First-principles data

r2SCAN+SOC predicts that holes in CuHg2InS4 (Pmn21) (remark: The undoped crystal's own electrons and holes change the coefficient by 10 μV/K or more up to 10¹⁹ per cm³ at 300 K, up to 10²⁰ at 600 K and up to 10²⁰ at 900 K, and the second set's often at heavier doping and lower temperature too. Those values, of which some even have their sign reversed, hang on the gap, and on giving electrons and holes the same relaxation time. r2SCAN usually makes a gap too narrow. HSE06 gives these bands a gap of 0.73 eV) has a thermoelectric power at room temperature and a carrier density of 1e+18 cm⁻³ of -72 uV/K, a thermoelectric power at room temperature and a carrier density of 1e+19 cm⁻³ of 102 uV/K, a thermoelectric power at room temperature and a carrier density of 1e+20 cm⁻³ of 193 uV/K and a thermoelectric power at room temperature and a carrier density of 1e+21 cm⁻³ of 73 uV/K. r2SCAN+SOC gives conduction electrons in Ag₂BaGeS₃Se (P1) (remark: The undoped crystal's own electrons and holes change the coefficient by 10 μV/K or more up to 10¹⁸ per cm³ at 900 K, and the second set's often at heavier doping and lower temperature too. Those values hang on the gap, and on giving electrons and holes the same relaxation time. r2SCAN usually makes a gap too narrow. HSE06 gives these bands a gap of 1.46 eV) a thermoelectric power at room temperature and a carrier density of 1e+18 cm⁻³ of -400 uV/K, a thermoelectric power at room temperature and a carrier density of 1e+19 cm⁻³ of -219 uV/K, a thermoelectric power at room temperature and a carrier density of 1e+20 cm⁻³ of -81 uV/K and a thermoelectric power at room temperature and a carrier density of 1e+21 cm⁻³ of -30 uV/K. HSE06+SOC predicts that conduction electrons in Sr₃WO₆ (tristrontium tungstate) (P2₁/c) has a thermoelectric power at room temperature and a carrier density of 1e+18 cm⁻³ of -516 uV/K, a thermoelectric power at room temperature and a carrier density of 1e+19 cm⁻³ of -322 uV/K, a thermoelectric power at room temperature and a carrier density of 1e+20 cm⁻³ of -157 uV/K and a thermoelectric power at room temperature and a carrier density of 1e+21 cm⁻³ of -72 uV/K. r2SCAN+SOC gives holes in BiRhTeO6 (P-31c) (remark: The undoped crystal's own electrons and holes change the coefficient by 10 μV/K or more up to 10¹⁸ per cm³ at 900 K, and the second set's often at heavier doping and lower temperature too. Those values hang on the gap, and on giving electrons and holes the same relaxation time. r2SCAN usually makes a gap too narrow. HSE06 gives these bands a gap of 2.36 eV) a thermoelectric power at room temperature and a carrier density of 1e+18 cm⁻³ of 647 uV/K, a thermoelectric power at room temperature and a carrier density of 1e+19 cm⁻³ of 449 uV/K, a thermoelectric power at room temperature and a carrier density of 1e+20 cm⁻³ of 256 uV/K and a thermoelectric power at room temperature and a carrier density of 1e+21 cm⁻³ of 92 uV/K. r2SCAN+SOC gives hole carriers in BiRbS₂ (R-3m) (remark: The undoped crystal's own electrons and holes change the coefficient by 10 μV/K or more up to 10¹⁸ per cm³ at 900 K, and the second set's often at heavier doping and lower temperature too. Those values hang on the gap, and on giving electrons and holes the same relaxation time. r2SCAN usually makes a gap too narrow. HSE06 gives these bands a gap of 1.49 eV) a thermoelectric power at room temperature and a carrier density of 1e+18 cm⁻³ of 776 uV/K, a thermoelectric power at room temperature and a carrier density of 1e+19 cm⁻³ of 578 uV/K, a thermoelectric power at room temperature and a carrier density of 1e+20 cm⁻³ of 380 uV/K and a thermoelectric power at room temperature and a carrier density of 1e+21 cm⁻³ of 186 uV/K. r2SCAN+SOC predicts that hole carriers in Ba₃O₇Ti₂ (Fmm2) (remark: The holes are so heavy that they may hop rather than move in bands, which the calculation assumes) has a thermoelectric power at room temperature and a carrier density of 1e+18 cm⁻³ of 787 uV/K, a thermoelectric power at room temperature and a carrier density of 1e+19 cm⁻³ of 588 uV/K, a thermoelectric power at room temperature and a carrier density of 1e+20 cm⁻³ of 390 uV/K and a thermoelectric power at room temperature and a carrier density of 1e+21 cm⁻³ of 193 uV/K. HSE06+SOC predicts that hole carriers in Ag₂O₆TeTi (R3) has a thermoelectric power at room temperature and a carrier density of 1e+18 cm⁻³ of 767 uV/K, a thermoelectric power at room temperature and a carrier density of 1e+19 cm⁻³ of 569 uV/K, a thermoelectric power at room temperature and a carrier density of 1e+20 cm⁻³ of 371 uV/K and a thermoelectric power at room temperature and a carrier density of 1e+21 cm⁻³ of 178 uV/K.